Calculated properties

PbFCl-type CaHCl (P4/nmm) / PBEsol's harmonic phonons, and in part a learned potential's expansion of a structure that it relaxed and DFT didn't / zero-point shift of the gap -559 meV / shift of the gap at 300 K from the static crystal's -732 meV / change of the gap with temperature near 300 K -0.921 meV/K
tetragonal Rb₃BrCl₂ (P4/mmm) / PBEsol's harmonic phonons, and in part a learned potential's expansion of a structure that it relaxed and DFT didn't / zero-point shift of the gap -308 meV / shift of the gap at 300 K from the static crystal's -842 meV / change of the gap with temperature near 300 K -2.193 meV/K